crystal; space group; theory; volume [Å³ per atom]
monoclinic Cd31SiSe24S8; Cm; HSEsol; 27